isotropic Eliashberg theory in r2SCAN gives LiCa2Al3 in R-3m a superconducting Tc within the isotropic approximation to Eliashberg theory of 1.2 K.